HgZnSn2Bi4 (space group I-4) by DFT-r2SCAN => average volume per atom 36.6 Å³ per atom